First-principles data

r2SCAN meta-GGA gives Hf<sub>4</sub>Si<sub>3</sub>As<sub>5</sub> [Pmm2] a unit-cell volume of 214.1 Å³, a number of atoms in the cell of 12 and a volume per atom of 17.84 Å³.
r2SCAN meta-GGA predicts that LiNi<sub>2</sub>Se<sub>2</sub> [P-3m1] has a unit cell volume of 81.25 Å³, a number of atoms in the cell of 5 and a volume per atom of 16.25 Å³.
PET-MAD-S 1.6 (machine-learned potential) predicts that Mg<sub>2</sub>GeS<sub>2</sub>Te [Cm] has a unit cell volume (12 atoms) of 256.4 Å³.
DFT (PBE) predicts that CuAu-ordered InGaP2 [P-4m2] has a conventional cell volume of 94.17 Å³ and a number of formula units Z of 1.
r2SCAN meta-GGA gives Sr<sub>2</sub>Au [I4/mmm] a unit cell volume (6 atoms) of 215.4 Å³.
MACE-MPA-0+D3(BJ) (machine-learned potential) predicts that ThSe<sub>3</sub> [P2<sub>1</sub>/m] (remark: doubtful) has a conventional cell volume of 226.8 Å³ and a number of atoms in the cell of 8.
PET-OMat-S (machine-learned potential) gives In<sub>5</sub>GaAs<sub>6</sub> [Cm] a unit cell volume of 687.1 Å³ and a number of formula units Z of 2.
r2SCAN meta-GGA predicts that KAc4F13 [I-4] has a unit cell volume of 560.5 Å³ and a number of atoms in the cell of 36.
r2SCAN meta-GGA gives Sn<sub>2</sub>SiC [P3m1] a volume of the conventional unit cell of 85.76 Å³ and a number of atoms in the cell of 4.
PET-OMAD-S+D3(BJ) (machine-learned potential) predicts that GeSiC<sub>2</sub> [P-6m2] has a unit cell volume of 56.39 Å³, a number of formula units Z of 1 and a volume per atom of 14.10 Å³.
OFR2 predicts that TiAl7 [Fm-3m] has a cell volume V of 504.8 Å³, a number of atoms in the cell of 32 and a volume per atom of 15.77 Å³.
PET-OMat-S (machine-learned potential) gives B2 CoTi [Pm-3m] a volume of the conventional unit cell of 26.52 Å³ and a number of formula units Z of 1.
r2SCAN meta-GGA gives Hf<sub>6</sub>Sn<sub>2</sub>B [P-62m] a cell volume V (Z = 1) of 179.2 Å³.
DFT (PBEsol) predicts that In<sub>2</sub>AlP<sub>3</sub> [P6<sub>3</sub>mc] has a unit cell volume (Z = 2) of 283.8 Å³.
PBEsol0 gives CuIn<sub>2</sub>SbSe<sub>2</sub> [I-4m2] a unit-cell volume of 324.1 Å³ and a number of atoms in the cell of 12.
HSE06 hybrid DFT gives LaPtNbO<sub>6</sub> [P2<sub>1</sub>/c] a unit-cell volume (Z = 4) of 459.0 Å³.